Simulation summary

Compound	Symmetry	Case	Method	Remark	Result	lab value
Pd$_{14}$InSb	No. 123	-	DFT-r2SCAN	-	interband imaginary permittivity ε″ at 0.5 eV 106; interband imaginary permittivity ε″ at 0.75 eV 58; interband imaginary permittivity ε″ at 1 eV 43; interband imaginary permittivity ε″ at 1.25 eV 33; interband imaginary permittivity ε″ at 1.5 eV 28; interband imaginary permittivity ε″ at 2 eV 18	-
IrAuZn$_{2}$	No. 139	-	DFT-r2SCAN	-	width of the hyperbolic frequency range 0.00 eV; average interband ε₂ between 800 and 2500 nm 20	-
NbS2Br2	C2/m	-	r2SCAN+rVV10	-	percentage change in lattice constant a for a volume change of 1% 0.22; percent change in lattice parameter b per 1% change in volume 0.07; percentage lattice strain Δc/c at 1% volume dilatation 0.64	-
Sc2ZrCo	Pnma	-	r2SCAN+DMFT at 600 K with a fixed double counting, paramagnetic	-	paramagnetic DMFT band gap 0.0 eV; DMFT mass enhancement 1.04; γ$_{DMFT}$ per f.u. 9.6 mJ/(mol K²); largest instantaneous local magnetic moment along one axis from DMFT 1.37 μ_B; maximum persistent local magnetic moment along one axis in the paramagnetic state (DMFT) 0.07 μ_B	-
Ag$_{2}$BiGaSe$_{4}$	No. 82	at the lattice parameters of Ag$_{2}$InGaSe$_{4}$	DFT-r2SCAN	-	lowest zone-centre optic mode frequency (negative when imaginary) -28.38 1/cm	-
Bi$_{2}$GeTe$_{4}$	No. 166	-	vdW-DF-cx	-	net magnetic moment μ 0.00 μB per atom	-
blödite-type Na$_{2}$Co(SO$_{4}$)$_{2}$·4H$_{2}$O	-	-	r2SCAN+U	-	net magnetic moment μ 0.12 μB per atom	-
NbNi$_{5}$Zn$_{2}$	No. 139	-	DFT-r2SCAN	-	free-carrier plasma frequency 3.01 eV; Fermi velocity v$_{F}$ (rms) 3.50 ×10⁵ m/s; interconnect figure of merit ρλ 20.2 ×10⁻¹⁶ Ω m²; min. plasma freq. 2.52 eV; ω$_{p}$,max 3.22 eV; ρλ product along the best axis 17.2 ×10⁻¹⁶ Ω m²	-
P-4m2 InGaAs2(100) [zincblende (110)] on Cmcm InBr(010)	-	-	r2SCAN+rVV10	-	W$_{sep}$ 0.41 J m⁻²; shortest nearest-neighbor distance across the interface 2.70 Å; interfacial dipole 0.61 eV	-
Zn$_{7}$CuO$_{8}$	No. 123	-	HISS	-	net magnetic moment μ 0.06 μB per atom	-
PdCoO$_{2}$(01$\bar{1}$5) on top of In$_{2}$O$_{3}$(100)	-	-	r2SCAN+rVV10	-	shortest nearest-neighbor distance across the interface 1.91 Å	-
Ho$_{3}$Al$_{2}$	No. 136	-	DFT-r2SCAN	-	bulk elastic modulus 64 GPa	-
SnS$_{2}$	No. 227	-	MN15-L	-	calculated smallest valence-to-conduction band gap at the same k-point 2.021 eV	SnS2 (CdI2 type (C6), P-3m1): smallest direct gap = 2.88 eV (direct transition, optical absorption)
cryolite-type Na$_{3}$GaF$_{6}$	-	p-type carriers	HSE06 + SOC	The holes are so heavy that they may hop rather than move in bands, which the calculation assumes	S (600 K, doping 1e+18 cm⁻³) 913 μV/K; S (600 K, doping 1e+19 cm⁻³) 715 μV/K; S (600 K, doping 1e+20 cm⁻³) 517 μV/K; S (600 K, doping 1e+21 cm⁻³) 319 μV/K	-
Rb$_{2}$Y$_{2}$SnO$_{6}$	No. 12	-	DFT-r2SCAN	-	formation energy from the elements -2.66 eV atom⁻¹	-
Rb2NaHgF6	I4/mmm	-	DFT-r2SCAN	-	formation energy from the elements -2.35 eV atom⁻¹	-
Ni$_{2}$Ge	No. 62	-	DFT-r2SCAN	-	bulk elastic modulus 185 GPa	-
MgC$_{2}$	No. 191	at the lattice parameters of MgB$_{2}$	DFT-r2SCAN	-	mean nearest-neighbour (NN) spacing 2.011 Å; C-site bond length averaged over the 3 nearest neighbours 1.769 Å	-
rhombohedral Cd2(OH)SCl	No. 166	-	HSE06+D3	-	formation energy from the elements -0.98 eV atom⁻¹	-
YLuO3	Pnma	-	HSEsol	-	median of the optical transition energies 10.38 eV	-
Ti$_{4}$AgBi	No. 65	-	DFT-r2SCAN	-	net magnetic moment μ 0.00 μB per atom	-
amorphous As7S69Se24	-	-	r2SCAN+rVV10	a learned potential made the glass	harmonic phonon specific heat at 100 K 0.310 J/g·K; harmonic phonon specific heat at 150 K 0.386 J/g·K; harmonic phonon specific heat at 200 K 0.434 J/g·K; harmonic phonon specific heat at 250 K 0.464 J/g·K; harmonic phonon specific heat at 300 K 0.483 J/g·K; harmonic phonon specific heat at 400 K 0.505 J/g·K	-
RhSbSe	No. 198	-	DFT-r2SCAN	-	total (electronic + ionic) dielectric constant 24.9	-
(HCl)(Cl$_{2}$)	No. 2	-	r2SCAN+rVV10 shifted to the HSE06 gap	-	calculated absorption edge offset above E$_{g}$ 0.24 eV; direct optical absorption onset E$_{onset}$ at 10 μm⁻¹ 5.15 eV; direct absorption coefficient at 589 nm 0.00 per μm; ideal solar cell efficiency for a 0.5 μm thick absorber with direct absorption only 0.0 %	-
Ta5Nb4W	P4/mmm	-	DFT-r2SCAN	-	volume per atom 17.8 Å³ per atom	-
LaFeNi2	R-3m	-	DFT-r2SCAN	-	interband imaginary permittivity ε″ at 0.5 eV 62; interband imaginary permittivity ε″ at 0.75 eV 60; interband imaginary permittivity ε″ at 1 eV 45; interband imaginary permittivity ε″ at 1.25 eV 25; interband imaginary permittivity ε″ at 1.5 eV 22; interband imaginary permittivity ε″ at 2 eV 22	-
MgZr$_{7}$	No. 225	-	DFT-r2SCAN	-	spectral reflectance R(λ) at 450 nm 52 %; spectral reflectance R(λ) at 550 nm 55 %; spectral reflectance R(λ) at 633 nm 60 %; spectral reflectance R(λ) at 650 nm 62 %	-
Mg$_{17}$MnAl$_{11}$	No. 8	-	DFT-r2SCAN	-	Mn 3d partial density of states at the Fermi level per eV per Mn atom 0.86; Al 3p partial density of states at the Fermi level per eV per Al atom 0.32	-
Ra$_{2}$YPuO$_{6}$	No. 225	-	DFT-r2SCAN	-	energy above hull (E$_{hull}$) 0.0 meV/atom; energy of cohesion 6.04 eV atom⁻¹; D$_{calc}$ 8.67 g/cm³; formation energy E$_{f}$ calculated with spin–orbit coupling (SOC) -3.352 eV atom⁻¹	-
CaScCu$_{2}$Pb$_{2}$	No. 164	-	DFT (LDA)	-	lowest zone-centre optic mode frequency (negative when imaginary) 60.55 1/cm	-
Sr$_{2}$CaWN$_{4}$	No. 31	neutral Ca-on-W antisite, 32-atom supercell, referenced to the pure elements	DFT-HSE06	-	E$_{f}$ 8.67 eV	-
amorphous Ge23Te77	-	-	r2SCAN+rVV10	a learned potential made the glass	static dielectric constant 27.7	-